r2SCAN+rVV10 with HSE06 band edges predicts that the LaOCl/PbI2 vdW heterojunction (remark: this method failed a lab check: barrier for holes) has a valence band offset of PbI2 with respect to LaOCl of 1.26 eV.
r2SCAN+rVV10 with HSE06 band edges gives PtTe2 on Mo0.25W0.75Se2 (remark: this method failed a lab check: barrier for holes) a valence band offset of Mo0.25W0.75Se2 with respect to PtTe2 of -0.800 eV.